First-principles data

With r2SCAN meta-GGA, we obtain for RhIr2Pd (R-3m) a conventional cell volume (hexagonal axes) of 170.5 Å³, a number of atoms in the cell of 12 and a volume per atom of 14.21 Å³.
Calculations on Mg4PdAg5 (C2/m, no. 12) with r2SCAN meta-GGA yield a unit cell volume of 347.4 Å³ and a number of formula units Z of 2.
With r2SCAN+D3(BJ)-ATM, we obtain for Cs2PoBrCl5 (I4mm, no. 107) a unit cell volume of 602.0 Å³ and a number of atoms in the cell of 18.
Calculations on Sc2Al2SiO8 (C2/m, no. 12) with DFT (PBEsol) yield a cell volume (26 atoms) of 263.2 Å³ and a volume per atom of 10.12 Å³.
Calculations on Ga2Al5P7 (R3m, no. 160) with PET-OMAD-S (machine-learned potential) yield a unit cell volume (hexagonal axes) of 855.3 Å³ and a number of formula units Z of 3.
Calculations on C4H8N10O8 (P-1, no. 2) with r2SCAN+D3(BJ) yield a conventional cell volume (30 atoms) of 283.7 Å³.
Calculations on Ti5GeSb2 (I4/mcm) with r2SCAN meta-GGA yield a cell volume (32 atoms) of 561.3 Å³ and a volume per atom of 17.54 Å³.
Calculations on 2H-MoSe2 (P6_3/mmc, no. 194) with HSE06+D3 yield a conventional cell volume of 112.9 Å³ and a number of atoms in the cell of 6.